DFT results

Compound	Symmetry	Case	Theory	Remark	Calculated energy band gap [eV]
NaSrPu2Te4	P2/m	-	HSE06	-	0.00
MnCoP2	P21/m	-	HSE06	-	0.00
YZnAl	P63/mmc	-	N12-SX	-	0.00
Zr2Nb4C3Sb3	C2/c	-	r2SCAN	-	0.00
InGaAl2N4	R-3m	+2% biaxial strain in the (0001) plane	rev-vdW-DF2	-	1.76
Sc8AsPBi6	Immm	-	LDA	-	0.00
LiBaSb	P63/mmc	-	HSE06	-	1.26
Cd4MnSeTe4	R3m	-	r2SCAN	not the ground state	0.54
AgTeSeO6	P-31c	-	HSE06	-	0.00
Ca(VO)2(PO4)2	Fdd2	-	HSE06	-	3.28
HfCo4Ge6	I-42m	-	BLYP	-	0.00
Ca2MgO3	Immm	-	HSE06	-	5.85